First-principles data

CoNiCuGe (cobalt nickel copper germanide) (space group F-43m)
functional: r2SCAN + SOC
cobalt orbital moment m<sub>orb</sub> for S ∥ c: 0.049 Bohr magnetons
nickel orbital moment m<sub>orb</sub> for S ∥ c: 0.003 Bohr magnetons
m<sub>orb</sub>(Co) for M ∥ a: 0.052 Bohr magnetons
m<sub>orb</sub>(Ni) for M ∥ a: -0.002 Bohr magnetons

ZnIBr (space group Ima2)
functional: r2SCAN+rVV10
average QTAIM atomic volume of Zn: 14.5 Å³
average QTAIM atomic volume of I: 48.8 Å³
average QTAIM atomic volume of Br: 39.4 Å³

BiScO<sub>4</sub> (bismuth scandium oxide) (space group P2/c)
functional: mBJ
computed E<sub>g</sub>^dir − E<sub>g</sub> (mBJ): 0.03 eV

langasite-type Pb<sub>3</sub>Mn<sub>3</sub>TeO<sub>14</sub>P<sub>2</sub>
functional: HSE
optical permittivity ε<sub>opt</sub>: 3.49
refractive index (RI): 1.87
birefringence: 0.006
sub-gap reflectivity R: 0.092
clamped-ion polarisability: 36.5 Å³ per formula unit

KGdO<sub>2</sub> (potassium gadolinium oxide) (space group P6<sub>3</sub>/mmc)
functional: r²SCAN
mean atomic volume: 16.6 Å³ per atom

C<sub>7</sub>H<sub>5</sub>O<sub>2</sub>I (space group P2<sub>1</sub>)
functional: r2SCAN+rVV10
electron effective mass: 5.60 m_0

PbGeP<sub>2</sub>O<sub>8</sub> (space group C2/c)
functional: r²SCAN
phonon cutoff frequency: 1218 cm^-1
highest longitudinal-optic mode frequency at the Brillouin zone centre: 1218 cm^-1
phonon band centre: 487 cm^-1
Debye temperature θ<sub>D</sub> from the average phonon frequency: 934 K
largest phonon DOS gap: 236 cm^-1
energy of zero-point lattice vibrations: 90.6 meV/atom

La<sub>2</sub>SrS<sub>2</sub>F<sub>4</sub> (space group I4/mmm), Y dopant on a Sr site, at the chemical potential limit most favorable to the defect
functional: r2SCAN with HSE06 band edges
remark: further charges may be stable
defect formation energy E^f for a mid-gap Fermi level: -1.02 eV

LiCuBe<sub>6</sub>Al intermetallic (space group I4<sub>1</sub>md)
functional: r²SCAN
mean atomic volume: 9.5 Å³ per atom

K3Ce3PaSe8 (space group R-3m)
functional: r2SCAN+rVV10
saturation magnetic polarisation J<sub>s</sub>: 0.094 T

Bi<sub>2</sub>CoRuO<sub>8</sub> (bismuth cobalt ruthenium oxide) (space group Cmmm), temperature: 300 K
functional: r2SCAN+U
median mean free path of heat-carrying phonons: 45 nm
κ-weighted median phonon speed: 2.9 km s⁻¹
median heat-carrier lifetime: 14 ps

GaP<sub>1−x</sub>Sb<sub>x</sub> (x = 0.375)/Al<sub>x</sub>Ga<sub>1−x</sub>P (x = 0.0625) (substrate: In<sub>0.125</sub>Al<sub>0.875</sub>P(001))
functional: HSE06 + SOC
conduction band step from GaP<sub>0.625</sub>Sb<sub>0.375</sub> to Al<sub>0.0625</sub>Ga<sub>0.9375</sub>P: -0.0277 eV
valence band step from Al<sub>0.0625</sub>Ga<sub>0.9375</sub>P to GaP<sub>0.625</sub>Sb<sub>0.375</sub>: 0.952 eV
computed band gap of GaP<sub>0.625</sub>Sb<sub>0.375</sub>: 1.09 eV
computed band gap of Al<sub>0.0625</sub>Ga<sub>0.9375</sub>P: 2.01 eV